Computed values

Q: What does r2SCAN give for LiVFeSi (F-43m)?
A: The energy above hull is 47 meV/atom, the cohesive energy is 4.22 eV/atom and the density is 5.41 g/cm³.